r2SCAN run on Ru5Si3 (Pbam), dilute W solute (remark: it replaces Si; with a chemical potential of -1.32 eV for the replaced atom) finished: ΔH_sol (elemental solute reference) = -0.83 eV
r2SCAN run on ordered AlP0.75As0.25 (Pmm2) finished: electron band mass = 0.31 m_e
r2SCAN run on Rb4Np3PuO12 (Fmmm) finished: ΔE to next VB (same spin) = 0.00 eV
PBEsol run on tantalum(V) oxide (Ta2O5) (Cmmm), initial symmetry P2/m finished: relative energy vs. the Cmmm polymorph = 0.00 meV per atom
PBEsol run on AlB3N3P (R3m) finished: bulk modulus = 223 GPa
r2SCAN with HSE06 band edges run on strontium gallium tantalate (Sr2GaTaO6) (I4/m), Ho_Sr (remark: further charges may be stable) finished: number of unpaired electrons outside 4f shells in charge state +1 = 0.00, number of unpaired electrons outside 4f shells in charge state 0 = 1
r2SCAN run on Zr5Sn3Sb (P63/mcm) finished: modulus of rigidity (G) = 69.5 GPa, Young's modulus E = 173 GPa, Poisson coefficient = 0.24, ρ = 7.69 g/cm3, bulk modulus of elasticity = 111 GPa, AU = 0.03
r2SCAN+U run on trititanium pentaoxide (Ti3O5) (C2/m) finished: formation energy from the elements = -3.20 eV atom⁻¹; vs measured: formation enthalpy = -2459.4 kJ/mol, or -3.1862 eV/atom (298 K)
r2SCAN+rVV10 run on ordered Cs1.5Rb0.5AuP (Pm) finished: ⟨q_Bader⟩(Cs) = 0.71 e, ⟨q_Bader⟩(Rb) = 0.75 e, ⟨q_Bader⟩(Au) = -0.50 e, ⟨q_Bader⟩(P) = -0.94 e
r2SCAN run on La3Sc7Ir4 (C2/m) finished: formation energy from the elements = -0.63 eV atom⁻¹
r2SCAN run on KHgZnF6 (P-31c) finished: F 2p orbital occupancy per atom = 5.7, band center ε_2p − EF of occupied F states = -2.54 eV
r2SCAN + spin-orbit coupling run on SbHCl6 (P-1) finished: VB spin splitting = 0.00 meV, coefficient α of the SOC-induced valence-band spin splitting = 0.00 eV Å, conduction-band spin splitting Δc = 0.00 meV, spin-splitting parameter α of the conduction band = 0.00 eV Å
r2SCAN+U+rVV10 shifted to the HSE06 gap run on TlMnBr2F (P4/mmm) finished: no(589 nm) = 2.23, refractive index nc at 589 nm = 2.13
r2SCAN run on Zr4Ti metallic glass (remark: a learned potential made the glass) finished: mass density = 6.20 g/cm3
r2SCAN+rVV10 run on Sr5Bi2Te2S6 (P-3m1) finished: modulus of rigidity (G) = 25.1 GPa, Young's modulus E = 62.4 GPa, Poisson coefficient = 0.24, ρ = 5.00 g/cm3, bulk modulus of elasticity = 39.4 GPa, AU = 0.79
r2SCAN run on CaMg2Sn2 (I4/mmm) finished: density of states at the Fermi level with spin-orbit coupling = 0.30 per eV per atom